First-principles data

r²SCAN predicts that LiGaTe2 (space group R3m) has a cell volume (hexagonal axes) of 358.4 Å³ and a number of formula units Z of 3.
r²SCAN predicts that O7 Ta2 Zr1 (space group C2/c, monoclinic) has a cell volume of 491.6 Å³, a number of atoms in the cell of 40 and a volume per atom of 12.29 Å³.
r2SCAN+rVV10 gives beta-zirconium oxide phosphate a cell volume (Z = 4) of 687.4 Å³ and a volume per atom of 13.22 Å³.
PBEsol predicts that ordered Hf<sub>0.75</sub>Zr<sub>0.25</sub>N (space group Cmmm, orthorhombic) has a cell volume (16 atoms) of 184.1 Å³.
HSEsol predicts that ordered AgAlTe<sub>0.5</sub>Se<sub>1.5</sub> (space group C2, monoclinic) has a cell volume (16 atoms) of 405.6 Å³.
PET-OMat-S (machine-learned potential) gives Hf2 Ni1 Ru1 (space group Immm, orthorhombic) a cell volume of 531.2 Å³ and a number of formula units Z of 8.
r²SCAN gives Al2 Hf3 N5 (space group P3m1, trigonal) a cell volume (Z = 8) of 895.2 Å³.
r2SCAN+rVV10 gives Ag1 Mg3 Pt2 (space group P4/mmm, tetragonal) a cell volume (Z = 1) of 96.73 Å³.
r2SCAN+rVV10 gives N4 Si2 W1 (space group P6<sub>3</sub>/mmc, hexagonal) a cell volume of 145.7 Å³, a number of atoms in the cell of 14 and a volume per atom of 10.41 Å³.
PBEsol predicts that C3 Mo2 Ta1 V2 (space group I4/mmm, tetragonal) has a cell volume (Z = 2) of 180.8 Å³.
r²SCAN gives Mn3Bi (space group Cmcm) a cell volume (16 atoms) of 311.7 Å³ and a volume per atom of 19.48 Å³.
r²SCAN predicts that gallium(III) sulfide (space group C2/c, monoclinic) has a cell volume (Z = 4) of 387.6 Å³.
BEEF-vdW predicts that Ag4 Cu3 Pt1 (space group C2/m, monoclinic) has a cell volume (Z = 2) of 255.9 Å³.
optB86b-vdW predicts that titanium dichloride (space group P6<sub>3</sub>/mmc, hexagonal) has a cell volume (6 atoms) of 114.1 Å³ and a volume per atom of 19.01 Å³.
vdW-DF-cx gives Cu1 Pb2 Zr1 (space group P4/nmm, tetragonal) a cell volume (8 atoms) of 172.1 Å³.
PBEsol gives Ba1 Hf1 O2 (space group R3m, rhombohedral) a cell volume (hexagonal axes) of 236.1 Å³ and a number of atoms in the cell of 12.